{"compound": "Al4PAs2Sb", "space_group": "I-42m", "method": "GFN1-xTB (tight binding)", "cell volume (16 atoms) [Å³]": 356.6, "volume per atom [Å³]": 22.29}
{"compound": "TlPdCl3", "space_group": "Cmcm", "method": "DFT-HSE06", "volume of the conventional unit cell (20 atoms) [Å³]": 502.4}
{"compound": "Kr", "space_group": "Fm-3m", "method": "PBEsol+D3(BJ)", "cell volume (4 atoms) [Å³]": 181.8}
{"compound": "Na4Se5S", "space_group": "Cm", "method": "PET-OMat-S+D3(BJ) (machine-learned potential)", "unit-cell volume [Å³]": 463.2, "number of formula units Z": 2}
{"compound": "Ni2B6O11", "space_group": "C2", "method": "r2SCAN+U", "unit-cell volume [Å³]": 293.0, "number of formula units Z": 2, "volume per atom [Å³]": 7.710}
{"compound": "rock-salt HoSe", "method": "DFT-r2SCAN", "volume of the conventional unit cell [Å³]": 185.1, "number of atoms in the cell": 8}
{"compound": "YRh2Si", "space_group": "P63/mmc", "method": "DFT-r2SCAN", "cell volume (24 atoms) [Å³]": 396.2}
{"compound": "Ga2NP", "space_group": "R3m", "method": "DFT-PBEsol", "cell volume (hexagonal axes) [Å³]": 186.5, "number of formula units Z": 3, "volume per atom [Å³]": 15.54}
{"compound": "Ba2CeThS6", "space_group": "P21/c", "method": "r2SCAN+rVV10", "conventional cell volume (Z = 2) [Å³]": 578.4}
{"compound": "TaMnAl6", "space_group": "P4/mmm", "method": "DFT-r2SCAN", "volume of the conventional unit cell [Å³]": 118.9, "number of atoms in the cell": 8}
{"compound": "Sc2Co5GaB2", "space_group": "P4/mbm", "method": "DFT-PBEsol", "unit cell volume (Z = 2) [Å³]": 217.6, "volume per atom [Å³]": 10.88}
{"compound": "ZrTiSi2", "space_group": "Pmn21", "method": "PET-OMat-S (machine-learned potential)", "unit cell volume [Å³]": 131.0, "number of formula units Z": 2}